FeInI4Br (P1, triclinic) was studied in r2SCAN+U+rVV10, where its unit cell volume (Z = 1) equals 281.0 Å³ and its volume per atom equals 40.14 Å³. Within r2SCAN+SOC, CsCl2 (I4/mmm, tetragonal) is found to have a cell volume V (12 atoms) of 473.3 Å³. La8Ge5S (I-4) was studied in r²SCAN, where its volume of the unit cell equals 806.1 Å³ and its number of atoms in the cell equals 28. KLiS (P4/nmm, tetragonal) was studied in WC, where its volume of the conventional unit cell (6 atoms) equals 127.1 Å³. Within GGA-PBEsol, TiRuNi3Si3 (Amm2, orthorhombic) is found to have a unit cell volume (Z = 2) of 189.8 Å³ and a volume per atom of 11.86 Å³. Within GGA-PBEsol, RuPd3Pt2Si3 (Amm2) is found to have a cell volume (18 atoms) of 253.4 Å³. Mn3Ag (Pm-3m) was studied in r²SCAN, where its volume of the unit cell (Z = 1) equals 62.96 Å³. Within GGA-PBE, Mg2Sn2Se3Te3 (Cm) is found to have a unit-cell volume of 590.1 Å³ and a number of formula units Z of 2. LiIrTe2 (R-3m, rhombohedral) was studied in r2SCAN+D3(BJ), where its unit cell volume (hexagonal axes) equals 270.2 Å³, its number of atoms in the cell equals 12 and its volume per atom equals 22.52 Å³. Within r²SCAN, Pd6PtCu (Fm-3m, cubic) is found to have a unit cell volume (32 atoms) of 466.6 Å³. Within PET-MAD-S 1.6 (machine-learned potential), IrRh2 (P-3m1) is found to have a volume of the unit cell of 41.80 Å³, a number of formula units Z of 1 and a volume per atom of 13.93 Å³. Within r²SCAN, LiCu3Si (Cmcm, orthorhombic) is found to have a volume of the unit cell of 230.6 Å³, a number of formula units Z of 4 and a volume per atom of 11.53 Å³.